Simulation summary

compound, symmetry, method, result
Ni3Sb4O6F6, I-43m, r²SCAN+U, electric field gradient (EFG) V_zz at fluorine nuclei 9.59 ×10²¹ V/m²; η of the EFG at F 0.00
Fr2HCl, R-3m, r²SCAN+rVV10, electric field gradient (EFG) V_zz at chlorine nuclei 0.34 ×10²¹ V/m²; η of the EFG at Cl 0.00; absolute value of eQV_zz/h at the chlorine nucleus 0.678 MHz; highest Cl NQR frequency 0.339 MHz
Bi2InPd7, I4/mmm, r2SCAN, electric field gradient (EFG) V_zz at indium nuclei -1.94 ×10²¹ V/m²; η of the EFG at In 0.00; absolute value of eQV_zz/h at the indium nucleus 36.2 MHz; highest In NQR frequency 6.03 MHz; electric field gradient (EFG) V_zz at bismuth nuclei -28.5 ×10²¹ V/m²; η of the EFG at Bi 0.00
BaIrAgGa2, P4/mmm, r2SCAN, electric field gradient (EFG) V_zz at gallium nuclei -24.2 ×10²¹ V/m²; η of the EFG at Ga 0.19; absolute value of eQV_zz/h at the gallium nucleus 99.9 MHz; highest Ga NQR frequency 50.2 MHz
Mo6VNb, Amm2, r2SCAN, electric field gradient (EFG) V_zz at niobium nuclei -0.60 ×10²¹ V/m²; η of the EFG at Nb 0.46; absolute value of eQV_zz/h at the niobium nucleus 4.67 MHz; highest Nb NQR frequency 0.765 MHz; electric field gradient (EFG) V_zz at vanadium nuclei 0.27 ×10²¹ V/m²; η of the EFG at V 0.38
Sr2IrAu3Ga4, P-4m2, r2SCAN, electric field gradient (EFG) V_zz at strontium nuclei 1.03 ×10²¹ V/m²; η of the EFG at Sr 0.96; absolute value of eQV_zz/h at the strontium nucleus 7.60 MHz; highest Sr NQR frequency 1.17 MHz
PuCBr, C2/m, r²SCAN+rVV10, electric field gradient (EFG) V_zz at carbon nuclei -4.16 ×10²¹ V/m²; η of the EFG at C 0.15; electric field gradient (EFG) V_zz at bromine nuclei -2.31 ×10²¹ V/m²; η of the EFG at Br 0.79; absolute value of eQV_zz/h at the bromine nucleus 17.2 MHz; highest Br NQR frequency 9.45 MHz
Ti2Zr, Cmcm, r2SCAN, electric field gradient (EFG) V_zz at zirconium nuclei 5.65 ×10²¹ V/m²; η of the EFG at Zr 0.03; absolute value of eQV_zz/h at the zirconium nucleus 24.1 MHz; highest Zr NQR frequency 7.22 MHz; electric field gradient (EFG) V_zz at titanium nuclei -1.47 ×10²¹ V/m²; η of the EFG at Ti 0.12
Na2Fe(CO3)(PO4), P21/m, r²SCAN+U, electric field gradient (EFG) V_zz at carbon nuclei 3.00 ×10²¹ V/m²; η of the EFG at C 0.36; electric field gradient (EFG) V_zz at phosphorus nuclei -1.35 ×10²¹ V/m²; η of the EFG at P 0.29
LaYGaSi, Amm2, r2SCAN, electric field gradient (EFG) V_zz at gallium nuclei -4.78 ×10²¹ V/m²; η of the EFG at Ga 0.70; absolute value of eQV_zz/h at the gallium nucleus 19.7 MHz; highest Ga NQR frequency 10.7 MHz; electric field gradient (EFG) V_zz at silicon nuclei 1.84 ×10²¹ V/m²; η of the EFG at Si 0.74
AuMg2Sc, Cmcm, r2SCAN, electric field gradient (EFG) V_zz at scandium nuclei 3.23 ×10²¹ V/m²; η of the EFG at Sc 0.00; absolute value of eQV_zz/h at the scandium nucleus 17.2 MHz; highest Sc NQR frequency 3.68 MHz; electric field gradient (EFG) V_zz at magnesium nuclei -0.92 ×10²¹ V/m²; η of the EFG at Mg 0.16
Al3AuSc3Ge2, P-62m, r2SCAN, electric field gradient (EFG) V_zz at scandium nuclei 0.30 ×10²¹ V/m²; η of the EFG at Sc 0.36; absolute value of eQV_zz/h at the scandium nucleus 1.59 MHz; highest Sc NQR frequency 0.336 MHz; electric field gradient (EFG) V_zz at aluminum nuclei -0.72 ×10²¹ V/m²; η of the EFG at Al 0.05
Al3CuYGd2Si2, Amm2, r2SCAN, electric field gradient (EFG) V_zz at copper nuclei -1.12 ×10²¹ V/m²; η of the EFG at Cu 0.12; absolute value of eQV_zz/h at the copper nucleus 5.97 MHz; highest Cu NQR frequency 2.99 MHz; electric field gradient (EFG) V_zz at silicon nuclei -3.84 ×10²¹ V/m²; η of the EFG at Si 0.05
SnInRh3Se2, R-3m, r2SCAN, electric field gradient (EFG) V_zz at tin nuclei -27.5 ×10²¹ V/m²; η of the EFG at Sn 0.00; electric field gradient (EFG) V_zz at selenium nuclei -10.2 ×10²¹ V/m²; η of the EFG at Se 0.00
Zn4Pd3Mg2, C2/m, r2SCAN, electric field gradient (EFG) V_zz at magnesium nuclei 1.42 ×10²¹ V/m²; η of the EFG at Mg 0.03; absolute value of eQV_zz/h at the magnesium nucleus 6.82 MHz; highest Mg NQR frequency 2.04 MHz
V4CrSe8, F-43m, r2SCAN, electric field gradient (EFG) V_zz at chromium nuclei 0.00 ×10²¹ V/m²; electric field gradient (EFG) V_zz at vanadium nuclei 0.37 ×10²¹ V/m²; η of the EFG at V 0.00; absolute value of eQV_zz/h at the vanadium nucleus 0.471 MHz; highest V NQR frequency 0.101 MHz
CrTi4Ge3, I4/mcm, r2SCAN, electric field gradient (EFG) V_zz at titanium nuclei -0.96 ×10²¹ V/m²; η of the EFG at Ti 0.22; absolute value of eQV_zz/h at the titanium nucleus 5.76 MHz; highest Ti NQR frequency 1.23 MHz; electric field gradient (EFG) V_zz at chromium nuclei -1.09 ×10²¹ V/m²; η of the EFG at Cr 0.35
La2MnRh3Sn4, P-4m2, r2SCAN, electric field gradient (EFG) V_zz at lanthanum nuclei 6.13 ×10²¹ V/m²; η of the EFG at La 0.04; absolute value of eQV_zz/h at the lanthanum nucleus 30.5 MHz; highest La NQR frequency 6.54 MHz; electric field gradient (EFG) V_zz at manganese nuclei -0.54 ×10²¹ V/m²; η of the EFG at Mn 0.31
Cu2BaAs4, Fddd, r2SCAN, electric field gradient (EFG) V_zz at barium nuclei 8.42 ×10²¹ V/m²; η of the EFG at Ba 0.03; absolute value of eQV_zz/h at the barium nucleus 48.0 MHz; highest Ba NQR frequency 24.0 MHz; electric field gradient (EFG) V_zz at copper nuclei 1.82 ×10²¹ V/m²; η of the EFG at Cu 0.05
NpBi2Tl3Se6, C2/m, r²SCAN+rVV10, electric field gradient (EFG) V_zz at bismuth nuclei -5.29 ×10²¹ V/m²; η of the EFG at Bi 0.19; absolute value of eQV_zz/h at the bismuth nucleus 53.9 MHz; highest Bi NQR frequency 8.96 MHz
C19H17NS2, P-1, r²SCAN+rVV10, electric field gradient (EFG) V_zz at nitrogen nuclei -9.34 ×10²¹ V/m²; η of the EFG at N 0.23; absolute value of eQV_zz/h at the nitrogen nucleus 4.61 MHz; highest N NQR frequency 3.73 MHz
Zn3Cs2GeAs4, C222, r²SCAN+rVV10, electric field gradient (EFG) V_zz at cesium nuclei -5.23 ×10²¹ V/m²; η of the EFG at Cs 0.16; absolute value of eQV_zz/h at the cesium nucleus 0.434 MHz; highest Cs NQR frequency 0.093 MHz; electric field gradient (EFG) V_zz at germanium nuclei -2.51 ×10²¹ V/m²; η of the EFG at Ge 0.00
MnSrTl2Cl6, R-3, r²SCAN+U+rVV10, electric field gradient (EFG) V_zz at thallium nuclei 4.75 ×10²¹ V/m²; η of the EFG at Tl 0.00; electric field gradient (EFG) V_zz at strontium nuclei 3.41 ×10²¹ V/m²; η of the EFG at Sr 0.00; absolute value of eQV_zz/h at the strontium nucleus 25.2 MHz; highest Sr NQR frequency 4.19 MHz
Y5As4Te, Immm, r²SCAN+rVV10, electric field gradient (EFG) V_zz at tellurium nuclei -6.30 ×10²¹ V/m²; η of the EFG at Te 0.23
Mo3Ni3C, Fd-3m, r2SCAN, electric field gradient (EFG) V_zz at molybdenum nuclei 8.58 ×10²¹ V/m²; η of the EFG at Mo 0.90; absolute value of eQV_zz/h at the molybdenum nucleus 4.56 MHz; highest Mo NQR frequency 1.23 MHz; electric field gradient (EFG) V_zz at carbon nuclei -0.08 ×10²¹ V/m²; η of the EFG at C 0.00
SnCdLi2Br6, R3, r²SCAN+rVV10, electric field gradient (EFG) V_zz at cadmium nuclei 0.89 ×10²¹ V/m²; η of the EFG at Cd 0.00; electric field gradient (EFG) V_zz at tin nuclei 1.39 ×10²¹ V/m²; η of the EFG at Sn 0.00
Bi2CeLi, P4/nmm, r²SCAN+rVV10, electric field gradient (EFG) V_zz at lithium nuclei 0.01 ×10²¹ V/m²
ordered Zr0.25Ti0.75, Pmm2, r2SCAN, electric field gradient (EFG) V_zz at zirconium nuclei 4.61 ×10²¹ V/m²; η of the EFG at Zr 0.82; absolute value of eQV_zz/h at the zirconium nucleus 19.6 MHz; highest Zr NQR frequency 5.34 MHz
BiSrBaAt, R3m, r²SCAN+rVV10, electric field gradient (EFG) V_zz at astatine nuclei -9.71 ×10²¹ V/m²; η of the EFG at At 0.00
C12H12CdCl2N2O2, P-1, r²SCAN+rVV10, electric field gradient (EFG) V_zz at oxygen nuclei 15.9 ×10²¹ V/m²; η of the EFG at O 0.66; absolute value of eQV_zz/h at the oxygen nucleus 9.85 MHz; highest O NQR frequency 2.76 MHz; electric field gradient (EFG) V_zz at chlorine nuclei -7.89 ×10²¹ V/m²; η of the EFG at Cl 0.50
ZnRuY2, P4/mmm, r2SCAN, electric field gradient (EFG) V_zz at yttrium nuclei 0.29 ×10²¹ V/m²; η of the EFG at Y 0.00; electric field gradient (EFG) V_zz at ruthenium nuclei 3.55 ×10²¹ V/m²; η of the EFG at Ru 0.00; absolute value of eQV_zz/h at the ruthenium nucleus 39.5 MHz; highest Ru NQR frequency 11.9 MHz
Ca5Ge2P, Pbam, r2SCAN, electric field gradient (EFG) V_zz at germanium nuclei 13.2 ×10²¹ V/m²; η of the EFG at Ge 0.18; absolute value of eQV_zz/h at the germanium nucleus 62.7 MHz; highest Ge NQR frequency 10.4 MHz; electric field gradient (EFG) V_zz at phosphorus nuclei 4.08 ×10²¹ V/m²; η of the EFG at P 0.79